We ran B3LYP on H4FeO2Cl2 (C2/m) (remark: other calculations of this phase find no net moment) and found that its net magnetic moment is 4.00 μB per formula unit.
We ran r2SCAN on YNi3ZnB (P6/mmm) and found that its net magnetisation is 0.00 μB per formula unit.
When layered Li2MnO3 (C2/m) is calculated with AM05, the total spin moment is 0.00 μB per formula unit.
When CaZn2As2 (P-3m1) is calculated with r²SCAN+rVV10, the net moment is 0.00 μB/formula unit.
We ran PBEsol on Ca3Al2Ti3O12 (Ia-3d) and found that its magnetic moment is 0.00 μB/formula unit.
We ran PBEsol on Ti3Co3SiGe2 (P-6) and found that its net moment is 0.19 μB/formula unit.
When Cs2Sn2BrCl5 (Pc) is calculated with r²SCAN+rVV10, the total magnetic moment is 0.00 μB/formula unit.
When holmium hydride oxide (HoHO) (F-43m) is calculated with r2SCAN (remark: 4f moments left out), the net magnetic moment is 0.00 μB/formula unit.